Within r2SCAN+rVV10, Sr8Bi5Br (I-4) is found to have a unit cell volume of 1024 Å³ and a number of atoms in the cell of 28. Within DFT-r2SCAN, Mg2ZnAl3 (No. 8) is found to have a unit cell volume of 225.8 Å³ and a number of formula units Z of 2. Within HISS, SrZn2Si2N (No. 69) is found to have a unit cell volume (24 atoms) of 411.8 Å³. AsTaO4 (No. 88) was studied in DFT-PBEsol, where its unit cell volume (24 atoms) equals 262.6 Å³ and its volume per atom equals 10.94 Å³. Ba3Ca4Ru (No. 12) was studied in DFT-r2SCAN, where its unit cell volume (16 atoms) equals 755.5 Å³. Within GFN1-xTB (tight binding), MoCoNi2Si5 (No. 44) is found to have a unit cell volume (Z = 2) of 278.2 Å³ and a volume per atom of 15.45 Å³. MgIn2SnAs4 (No. 121) was studied in r2SCAN+rVV10, where its unit cell volume (16 atoms) equals 443.5 Å³. Within DFT-r2SCAN, CaNiSi5 (No. 99) is found to have a unit cell volume of 113.9 Å³ and a number of atoms in the cell of 7.